DFT results

Compound	Space group	System	experiment	Functional	Remark	Formation energy [eV per atom]
Zn₃PbSe₄	P4̄3m	-	-	TM	-	-0.41
Ga₃O₂N	Pmma	-	-	r2SCAN meta-GGA	-	-1.32
InNb₃C₂	P6₃/mmc	-	-	r2SCAN meta-GGA	-	-0.59
BeHg₃Se₄	I4̄2m	-	-	r2SCAN meta-GGA	-	-0.40
ZnZr₂N	Cmcm	-	-	SG4	doubtful: it includes the strain energy of another functional's geometry	-1.12
CeNaPo₂	R3̄m	-	-	r2SCAN+rVV10	-	-1.30
silicon diiodide (SiI₂)	R3̄m	-	-	r2SCAN+D4	-	-0.03
barium plumbate (BaPbO₃)	Pnma	-	-	r2SCAN+rVV10	-	-1.87
Bi₂CuO₇S	C2/c	-	-	r2SCAN meta-GGA	-	-1.35
AgCu₂Hf₃	Cmm2	-	-	PET-MAD-S 1.6 (machine-learned potential)	-	-0.11
AlIr₃V₂	P4/mmm	-	-	r2SCAN meta-GGA	-	-0.71
CaTe₂	Pa3̄	-	-	HSE06 hybrid DFT	-	-1.17
SnCrAgCl₆	P312	-	-	r2SCAN+U+rVV10	-	-1.09
TlHgCl3	Pnma	-	-	PBE0	-	-0.90
Al₅Ta	R32	-	-	DFT-LDA	-	-0.20
PuBiSr₂O₆	C2/m	-	-	r2SCAN+U	-	-2.72
Sr3Pb3Sn2O2	R-3m	1 + 1 superlattice	-	DFT (PBEsol)	-	-1.00
ScGeSe₃	Cmc2₁	-	-	r2SCAN+rVV10	-	-1.03
KMg2ScSe2S2	P-3m1	-	-	r2SCAN meta-GGA	-	-1.72
ZrP2Se7	Fddd	-	-	r2SCAN+rVV10	-	-0.53
Pt2SeS	P-4m2	-	-	HSE06 hybrid DFT	-	-0.55
CuBSeS	Cc	-	-	rev-vdW-DF2	-	-0.26
Ba2InZrO6	Fm-3m	-	-	r2SCAN meta-GGA	-	-2.80
TcNa₃O₅	P3₁21	-	-	r2SCAN meta-GGA	-	-1.77
Rb₃ErP₂O₈	P3̄m1	-	-	r2SCAN meta-GGA	-	-2.81
In₃PdBa	Cmcm	-	-	r2SCAN meta-GGA	-	-0.63
ReNb₃S₈	R3m	-	-	vdW-DF3-opt2	-	-1.16
KFrTe₅	Cm	-	-	r2SCAN+rVV10	-	-0.61
Zn₂CdBaF₈	P1̄	-	-	r2SCAN meta-GGA	-	-2.90
Ba3P3O10Cl	Pca21	-	-	SCAN	-	-2.98
NpK₂Cl₆	C2/m	-	-	r2SCAN+rVV10	-	-2.29
8H-zinc sulphide	-	P63mc starting geometry	ZnS (sphalerite, F-43m): formation enthalpy = -202.92 kJ/mol (298.15 K)	PET-OMAD-S (machine-learned potential)	-	-0.83